First-principles data

lanthanum copper tin germanide (La$_3$Cu$_4$Sn$_2$Ge$_2$) (Immm) by r2SCAN meta-GGA → convex hull distance ΔE$_{hull}$ 0.0 meV/atom, atomization energy per atom 4.43 eV/atom, density of states at the Fermi energy 0.25 per eV per atom, Sommerfeld constant without mass enhancement 6.5 mJ/(mol K²), theoretical density 7.51 g cm⁻³, formation energy with SOC -0.644 eV/atom
Y2Co2Al (Cmmm) by r2SCAN meta-GGA → convex hull distance ΔE$_{hull}$ 34 meV/atom, atomization energy per atom 4.50 eV/atom, density of states at the Fermi energy 0.46 per eV per atom, Sommerfeld constant without mass enhancement 5.45 mJ/(mol K²), theoretical density 5.38 g cm⁻³
MgMnRh4Ga2 (P4/mmm) by r2SCAN meta-GGA → convex hull distance ΔE$_{hull}$ 0.0 meV/atom, atomization energy per atom 4.76 eV/atom, density of states at the Fermi energy 0.41 per eV per atom, Sommerfeld constant without mass enhancement 7.76 mJ/(mol K²), theoretical density 9.52 g cm⁻³
Y-Mg-Ga compound Y$_5$MgGa$_4$ (P4/mmm) by r2SCAN meta-GGA → convex hull distance ΔE$_{hull}$ 109 meV/atom, atomization energy per atom 3.91 eV/atom, density of states at the Fermi energy 0.47 per eV per atom, Sommerfeld constant without mass enhancement 11.2 mJ/(mol K²), theoretical density 5.26 g cm⁻³
barium iridium boride (BaIr$_2$B$_2$) (Fddd) by r2SCAN meta-GGA → convex hull distance ΔE$_{hull}$ 0.0 meV/atom, atomization energy per atom 6.34 eV/atom, density of states at the Fermi energy 0.22 per eV per atom, Sommerfeld constant without mass enhancement 2.65 mJ/(mol K²), theoretical density 11.21 g cm⁻³, formation energy with SOC -0.588 eV/atom
Ba2SrBiN (P4/mmm) by r2SCAN+rVV10 → convex hull distance ΔE$_{hull}$ 62 meV/atom, atomization energy per atom 3.78 eV/atom, density of states at the Fermi energy 0.03 per eV per atom, Sommerfeld constant without mass enhancement 0.40 mJ/(mol K²), theoretical density 6.11 g cm⁻³, formation energy with SOC -1.021 eV/atom
La-Cu-Al compound La$_8$CuAl$_2$ (C2/m) by r2SCAN meta-GGA → convex hull distance ΔE$_{hull}$ 19 meV/atom, atomization energy per atom 4.07 eV/atom, density of states at the Fermi energy 0.83 per eV per atom, Sommerfeld constant without mass enhancement 21.4 mJ/(mol K²), theoretical density 6.03 g cm⁻³
AuTi5N4 (R-3m) by r2SCAN meta-GGA → convex hull distance ΔE$_{hull}$ 30 meV/atom, atomization energy per atom 6.25 eV/atom, density of states at the Fermi energy 0.61 per eV per atom, Sommerfeld constant without mass enhancement 14.5 mJ/(mol K²), theoretical density 7.41 g cm⁻³, formation energy with SOC -1.652 eV/atom
Ca-Pd-Zn-Ga compound Ca$_2$Pd$_3$ZnGa$_4$ (P$\bar{4}$m2) by r2SCAN meta-GGA → convex hull distance ΔE$_{hull}$ 35 meV/atom, atomization energy per atom 3.59 eV/atom, density of states at the Fermi energy 0.46 per eV per atom, Sommerfeld constant without mass enhancement 10.9 mJ/(mol K²), theoretical density 6.53 g cm⁻³
Sn$_6$AsTe$_3$Se$_2$ (C2/m) by r2SCAN+rVV10 → convex hull distance ΔE$_{hull}$ 35 meV/atom, atomization energy per atom 3.35 eV/atom, density of states at the Fermi energy 0.32 per eV per atom, Sommerfeld constant without mass enhancement 9.0 mJ/(mol K²), theoretical density 6.48 g cm⁻³, formation energy with SOC -0.272 eV/atom
Y$_2$Mo$_4$Si$_3$C$_3$ (C2/c) by r2SCAN meta-GGA → convex hull distance ΔE$_{hull}$ 72 meV/atom, atomization energy per atom 6.06 eV/atom, density of states at the Fermi energy 0.37 per eV per atom, Sommerfeld constant without mass enhancement 10.4 mJ/(mol K²), theoretical density 6.68 g cm⁻³
rubidium copper scandium telluride (RbCuScTe$_3$) (Cmcm) by r2SCAN+rVV10 → convex hull distance ΔE$_{hull}$ 9 meV/atom, atomization energy per atom 3.78 eV/atom, density of states at the Fermi energy 0.40 per eV per atom, Sommerfeld constant without mass enhancement 5.64 mJ/(mol K²), theoretical density 5.27 g cm⁻³, formation energy with SOC -1.000 eV/atom